According to r²SCAN, Cs2IrF6 in P-3m1 has a vibrational entropy at 50 K of 55.8 J/(mol K), a vibrational entropy at 100 K of 126.0 J/(mol K), a vibrational entropy at 200 K of 233.1 J/(mol K), a vibrational entropy at 298 K of 307.8 J/(mol K), a vibrational entropy at 600 K of 454.5 J/(mol K) and a vibrational entropy at 1000 K of 566.1 J/(mol K). At the r²SCAN level, Hf4ScN5 in I4/m shows a vibrational entropy at 50 K of 13 J/(mol K), a vibrational entropy at 100 K of 54 J/(mol K), a vibrational entropy at 200 K of 137 J/(mol K), a vibrational entropy at 298 K of 208 J/(mol K), a vibrational entropy at 600 K of 360 J/(mol K) and a vibrational entropy at 1000 K of 483 J/(mol K). At the r²SCAN+U level, FeMg4O5 in P-1 shows a vibrational entropy at 50 K of 2 J/(mol K), a vibrational entropy at 100 K of 19 J/(mol K), a vibrational entropy at 200 K of 84 J/(mol K), a vibrational entropy at 298 K of 150 J/(mol K), a vibrational entropy at 600 K of 300 J/(mol K) and a vibrational entropy at 1000 K of 422 J/(mol K). At the r²SCAN level, LaIr2B2 in Fddd shows a vibrational entropy at 50 K of 15.5 J/(mol K), a vibrational entropy at 100 K of 47.5 J/(mol K), a vibrational entropy at 200 K of 99.0 J/(mol K), a vibrational entropy at 298 K of 137.5 J/(mol K), a vibrational entropy at 600 K of 215.5 J/(mol K) and a vibrational entropy at 1000 K of 277.0 J/(mol K). According to r²SCAN, CaCuGe2O6 in P21/c has a vibrational entropy at 50 K of 10 J/(mol K), a vibrational entropy at 100 K of 45 J/(mol K), a vibrational entropy at 200 K of 122 J/(mol K), a vibrational entropy at 298 K of 189 J/(mol K), a vibrational entropy at 600 K of 336 J/(mol K) and a vibrational entropy at 1000 K of 457 J/(mol K). According to r²SCAN, Zr3Ni4Bi4 in I-42m has a vibrational entropy at 50 K of 43 J/(mol K), a vibrational entropy at 100 K of 138 J/(mol K), a vibrational entropy at 200 K of 289 J/(mol K), a vibrational entropy at 298 K of 390 J/(mol K), a vibrational entropy at 600 K of 578 J/(mol K) and a vibrational entropy at 1000 K of 717 J/(mol K). At the r²SCAN level, Fe3Y4B6 in C2/m shows a vibrational entropy at 50 K of 18 J/(mol K), a vibrational entropy at 100 K of 72 J/(mol K), a vibrational entropy at 200 K of 177 J/(mol K), a vibrational entropy at 298 K of 263 J/(mol K), a vibrational entropy at 600 K of 454 J/(mol K) and a vibrational entropy at 1000 K of 610 J/(mol K). According to r²SCAN, SnMnLi2S4 in Pc has a vibrational entropy at 50 K of 24.0 J/(mol K), a vibrational entropy at 100 K of 70.4 J/(mol K), a vibrational entropy at 200 K of 156.8 J/(mol K), a vibrational entropy at 298 K of 223.2 J/(mol K), a vibrational entropy at 600 K of 353.6 J/(mol K) and a vibrational entropy at 1000 K of 453.6 J/(mol K). At the r²SCAN level, MgSeO4 in Cmcm shows a vibrational entropy at 50 K of 5.4 J/(mol K), a vibrational entropy at 100 K of 22.8 J/(mol K), a vibrational entropy at 200 K of 65.4 J/(mol K), a vibrational entropy at 298 K of 103.2 J/(mol K), a vibrational entropy at 600 K of 188.4 J/(mol K) and a vibrational entropy at 1000 K of 259.8 J/(mol K). At the r²SCAN level, parawollastonite (CaSiO3) in P21/c shows a vibrational entropy at 50 K of 3.5 J/(mol K), a vibrational entropy at 100 K of 17.5 J/(mol K), a vibrational entropy at 200 K of 51.5 J/(mol K), a vibrational entropy at 298 K of 81.5 J/(mol K), a vibrational entropy at 600 K of 150.5 J/(mol K) and a vibrational entropy at 1000 K of 209.0 J/(mol K). When CaSiO3 (β, wollastonite, triclinic, P-1) is measured, the standard entropy is 82 J/(mol K) (298 K). According to r²SCAN, USrBa2O6 in P21/c has a vibrational entropy at 50 K of 33 J/(mol K), a vibrational entropy at 100 K of 95 J/(mol K), a vibrational entropy at 200 K of 203 J/(mol K), a vibrational entropy at 298 K of 283 J/(mol K), a vibrational entropy at 600 K of 443 J/(mol K) and a vibrational entropy at 1000 K of 567 J/(mol K). At the r²SCAN level, Cu6BiO8 in Fm-3m shows a vibrational entropy at 50 K of 20 J/(mol K), a vibrational entropy at 100 K of 76 J/(mol K), a vibrational entropy at 200 K of 201 J/(mol K), a vibrational entropy at 298 K of 310 J/(mol K), a vibrational entropy at 600 K of 542 J/(mol K) and a vibrational entropy at 1000 K of 724 J/(mol K). At the r²SCAN level, Hg3AgSbO6 in R-3c shows a vibrational entropy at 50 K of 72 J/(mol K), a vibrational entropy at 100 K of 145 J/(mol K), a vibrational entropy at 200 K of 257 J/(mol K), a vibrational entropy at 298 K of 340 J/(mol K), a vibrational entropy at 600 K of 512 J/(mol K) and a vibrational entropy at 1000 K of 647 J/(mol K). At the r²SCAN level, PtLi2H6 in Fm-3m shows a vibrational entropy at 50 K of 14.4 J/(mol K), a vibrational entropy at 100 K of 43.2 J/(mol K), a vibrational entropy at 200 K of 96.3 J/(mol K), a vibrational entropy at 298 K of 137.7 J/(mol K), a vibrational entropy at 600 K of 233.1 J/(mol K) and a vibrational entropy at 1000 K of 323.1 J/(mol K). At the r²SCAN+U level, orthorhombic LiVO5P shows a vibrational entropy at 50 K of 4.0 J/(mol K), a vibrational entropy at 100 K of 22.4 J/(mol K), a vibrational entropy at 200 K of 72.0 J/(mol K), a vibrational entropy at 298 K of 119.2 J/(mol K), a vibrational entropy at 600 K of 227.2 J/(mol K) and a vibrational entropy at 1000 K of 320.8 J/(mol K). According to r²SCAN+U, CrGaCoO4 in P4122 has a vibrational entropy at 50 K of 3.5 J/(mol K), a vibrational entropy at 100 K of 20.3 J/(mol K), a vibrational entropy at 200 K of 67.2 J/(mol K), a vibrational entropy at 298 K of 112.7 J/(mol K), a vibrational entropy at 600 K of 216.3 J/(mol K) and a vibrational entropy at 1000 K of 301.0 J/(mol K).